DFT results

CuCoO2 delafossite, temperature: 300, grain: 20, mass of: Co, mass: 27.0 by Boltzmann equation in the hybrid HSE06, with Co's mass set to 27 → average lattice thermal conductivity at 300 K for a grain size of 20 nm (BTE, HSE06, atomic mass of one element changed) 21.36 W/mK